DFT results

compound	space group	theory	magnetic moment [μB per formula unit]
L12 MnNi3	Pm-3m	HSE06 hybrid DFT	5.88
orthorhombic potassium copper sulfide (KCu4S4)	Cmmm	r²SCAN+rVV10	0.00
Rb2HgTcCl6	C2/m	r²SCAN+rVV10	0.00
rhombohedral LaCdS2I	R-3m	r²SCAN+rVV10	0.00